According to GGA-PBEsol, RuNbN2 in P-6m2 has a bulk resistivity × MFP, basal plane of 9.101 10⁻¹⁶ Ω m² and a c-axis resistivity scaling figure of merit (ρ0λ) of 7.103 10⁻¹⁶ Ω m².